Task: estimate the diffusion Monte Carlo on cohesion (with LDA's fixed nodes) result for Be2SeS [R3m].
Answer: diffusion Monte Carlo cohesive energy 4.15 eV per atom

Task: estimate the diffusion Monte Carlo on cohesion (with LDA's fixed nodes) result for alpha-aluminium fluoride [R-3c].
Answer: diffusion Monte Carlo cohesive energy 5.49 eV per atom
Measurements on it find a cohesive energy of 2067.5 kJ/mol (298.15 K, enthalpy of atomisation at 298 K).

Q: What does diffusion Monte Carlo on cohesion (with LDA's fixed nodes) give for barium pentafluoroaluminate [P212121]?
A: The diffusion Monte Carlo cohesive energy is 5.56 eV per atom.

Q: What does diffusion Monte Carlo on cohesion (with LDA's fixed nodes) give for Ba3CaP2Cl2 [Cm]?
A: The diffusion Monte Carlo cohesive energy is 4.08 eV per atom.

Q: What does diffusion Monte Carlo on cohesion (with LDA's fixed nodes) give for Al4MgO7 [C2/c]?
A: The diffusion Monte Carlo cohesive energy is 6.21 eV per atom.